First-principles data

Calculations on MgCdCr4Se8 in F-43m with r2SCAN yield a formation energy relative to the convex hull of 0.0 meV atom⁻¹, an atomisation energy per atom of 3.58 eV per atom and a mass density of 5.20 g/cm^3.
Calculations on Zr$_{4}$C$_{2}$Sb in Cmcm with r2SCAN yield an ω$_{p}$ of 2.78 eV, a root-mean-square Fermi velocity of 4.20 ×10⁵ m/s, a ρλ of 28.0 ×10⁻¹⁶ Ω m², a lowest free-carrier plasma energy of 2.19 eV, a largest principal plasma frequency of 3.46 eV and a ρλ product along the best axis of 18.5 ×10⁻¹⁶ Ω m².
With r²SCAN+rVV10, we obtain for C$_{9}$H$_{10}$AgNO$_{2}$ in P2$_{1}$ a m$_{e}$* of 4.20 m₀.
With HSE06, we obtain for V$_{3}$MoS$_{6}$ (vanadium molybdenum sulfide) in P6$_{3}$22 a calculated minimum direct band gap of 0.71 eV.
With r2SCAN, we obtain for the (100) surface plane of dirubidium chromate (Rb$_{2}$CrO$_{4}$) in Pnma (top layer Rb, then 2 O, O, Cr and O, from the bulk band edges) a surface electron affinity of 3.0 eV.
Calculations on MnCo2Al3 in P4/mmm with r2SCAN yield a root-mean-square displacement of Mn along one axis at 0 K of 0.040 angstrom, a root-mean-square displacement of Co along one axis at 0 K of 0.038 angstrom and a root-mean-square displacement of Al along one axis at 0 K of 0.046 angstrom.
With HSE06 with spin-orbit coupling where it matters, over all directions, we obtain for Ag$_{2}$MgTe$_{2}$ (silver magnesium telluride) in Fdd2 (carriers: both) a m$_{e}$* of 0.13 m₀.
With r²SCAN+rVV10, we obtain for hexagonal MoS$_{2}$(0001) covered by Cu$_{3}$TaTe$_{4}$(110) a work of separation of 0.28 J/m^2, a shortest distance across the interface of 2.26 angstrom and an interface dipole potential step ΔV of -0.04 eV.
Calculations on Hg$_{2}$OCl$_{2}$ in P-1 with r²SCAN+D4 yield a decomposition energy (negative if stable) of 20 meV atom⁻¹.
Calculations on corundum-type In2O3 in R-3c (+4.5% shear strain between [1-100] and [11-20]) with PET-MAD-S 1.6 (machine-learned potential) yield an E$_{strained}$ − E$_{unstrained}$ of 5.628 meV atom⁻¹ and a shear stress component of 3.163 GPa.
With r2SCAN, we obtain for Ba2In3Ge in Cm a C$_{46}$ of 1.9 GPa.
With r2SCAN, we obtain for In$_{3}$GaAlP$_{5}$ (indium gallium aluminum phosphide) in R3m (in the unit cell of In$_{3}$GaAlAs$_{5}$) a lowest optical-branch frequency at the BZ center (negative for an imaginary mode) of 45.39 cm-1.